Within DFT (PBEsol), SrTa2S5O in Cm (+2% uniaxial strain along [001]) is found to have a theoretical band gap of 1.20 eV.
Within r2SCAN+U, Ba3Mo2O2(PO4)4 in P-1 is found to have a net moment of 0.07 μB per atom.
LiAc(CO₃)₂ in #15 was studied in r2SCAN meta-GGA, where its elastic constant (C11) equals 136 GPa, its elastic constant (C12) equals 80.4 GPa, its elastic constant (C13) equals 71.3 GPa, its elastic constant (C22) equals 125 GPa, its elastic constant (C23) equals 72.4 GPa and its elastic constant (C33) equals 137 GPa.
Within r2SCAN+D3(BJ), P4Te3 in R-3m (at 1.5 GPa) is found to have a density of states within about 0.2 eV of the Fermi level of 0.170 states/eV per atom.
Within SOGGA, TaAg2 in Cmcm is found to have a bulk modulus of 168 GPa.
BaPdP in P63/mmc was studied in DFT (PBEsol) (remark: doubtful), where its density of states within about 0.2 eV of the Fermi level equals 0.643 states/eV per atom.
Within r2SCAN shifted to the HSE06 gap+SOC, Y₂BiH₃ in #12 is found to have a theoretical onset above band gap of 0.32 eV, an onset of direct absorption at 10 per μm of 1.12 eV, a direct absorption at 589 nm of 37 per μm and an efficiency of an ideal solar cell 0.5 μm thick by direct absorption of 0.5 %.
ScAuO₂ in #166 was studied in r2SCAN meta-GGA (remark: doubtful: two programs disagree under PBEsol), where its lattice thermal conductivity across the c axis at 300 K equals 16.21 W/(m K) and its lattice thermal conductivity along the c axis at 300 K equals 24.48 W/(m K).
RbKSnSe₂S in #2 was studied in r2SCAN+rVV10, where its electron density of states mass equals 0.43 m_e, its effective density of conduction states at 300 K equals 7e+18 per cm³, its distance to the next conduction band equals 0.41 eV, its hole mass equals 3.6 m_e, its hole density of states mass equals 5.3 m_e and its effective density of valence states at 300 K equals 3.1e+20 per cm³.
Within r2SCAN+rVV10, a film of hexagonal Ti₅Si₃ (0001) on rhombohedral YOF (0001) is found to have a shortest distance across of 2.02 Å and an interface dipole of 0.68 eV.
Within r2SCAN shifted to the HSE06 gap, Sr4V2O4(Se2O5)(SeO3)4 in Fdd2 is found to have a refractive index at 589 nm (along a) of 1.94, a refractive index at 589 nm (along b) of 1.92 and a refractive index at 589 nm (along c) of 1.92.
Rb₃Ru₂O₈ in #166 was studied in r2SCAN meta-GGA, where its energy of formation equals -1.39 eV per atom.
Within r2SCAN meta-GGA, SrMg₁₁Rh in #12 is found to have an elastic constant (C44) of 39.0 GPa, an elastic constant (C55) of 23.4 GPa, an elastic constant (C66) of 10.9 GPa, an elastic constant (C15) of 4.8 GPa, an elastic constant (C25) of -4.6 GPa and an elastic constant (C35) of -2.5 GPa.
Within r2SCAN+SOC, the (100) surface plane of SrAg₂SbAs in #129 (film 6.9 angstroms in thickness) is found to have a work function of 4.27 eV.
Cs₂LiScCl₆ in #166 was studied in r2SCAN+rVV10, where its mean Bader basin volume (Cs) equals 35.6 Å³, its mean Bader basin volume (Li) equals 3.6 Å³, its mean Bader basin volume (Sc) equals 9.5 Å³ and its mean Bader basin volume (Cl) equals 30.7 Å³.
La2Rh2Sn3 in C2/m was studied in r2SCAN meta-GGA, where its nearest neighbours (Rh–Sn) equals 2.71 Å and its nearest neighbours (La–Rh) equals 3.05 Å.